{"compound": "Er3Si5/AlGaN2(000-1)", "method": "r²SCAN with HSE06 band edges", "remark": "this method failed its lab check; 4f levels left out", "hole barrier [eV]": 3.22}
{"compound": "K2CaNpTe4", "space_group": "P2/m", "method": "r²SCAN+rVV10", "electron mass (along b) [m_e]": 6.2, "electron mass (at 4° from a) [m_e]": 6.5}
{"compound": "MnC4H4O4·4H2O", "space_group": "P-1", "method": "r²SCAN+U+rVV10", "effective density of valence states at 300 K [per cm³]": 3.4e+20, "distance to the next valence band of its spin [eV]": 0.17, "distance to the valence top of the other spin [eV]": 1.36}
{"compound": "TeO2", "space_group": "P-1", "system": "electrons", "method": "HSE06 + SOC", "Seebeck coefficient at 300 K (doping 1e+18 per cm³) [μV/K]": -537, "Seebeck coefficient at 300 K (doping 1e+19 per cm³) [μV/K]": -342, "Seebeck coefficient at 300 K (doping 1e+20 per cm³) [μV/K]": -171, "Seebeck coefficient at 300 K (doping 1e+21 per cm³) [μV/K]": -71}
{"compound": "tetragonal Co3Zn4", "space_group": "I4/mmm, tetragonal", "method": "r2SCAN meta-GGA", "permittivity at 633 nm (ε1)": -5.4, "permittivity at 633 nm (ε2)": 18}
{"compound": "BaSeS3", "space_group": "P21/m", "method": "r²SCAN+rVV10", "elastic constant (C11) [GPa]": 67.9, "elastic constant (C12) [GPa]": 20.2, "elastic constant (C13) [GPa]": 13.0, "elastic constant (C22) [GPa]": 65.2, "elastic constant (C23) [GPa]": 19.2, "elastic constant (C33) [GPa]": 37.6}
{"compound": "Ti4VAu3", "space_group": "P4/mmm", "method": "r2SCAN meta-GGA", "unscreened plasma energy of free electrons [eV]": 3.88, "least unscreened plasma energy over polarisations [eV]": 2.35, "lowest plasmon [eV]": 11.89, "plasmonic quality −ε1/ε2 at 633 nm": 0.13, "sunlight absorbed by an opaque piece [%]": 40, "daylight through a 10 nm film [%]": 27}
{"compound": "orthorhombic Ba2LaF6", "space_group": "Immm, orthorhombic", "method": "r2SCAN meta-GGA", "mean on site force constant (Ba) [N/m]": 95, "mean on site force constant (La) [N/m]": 166, "mean on site force constant (F) [N/m]": 59}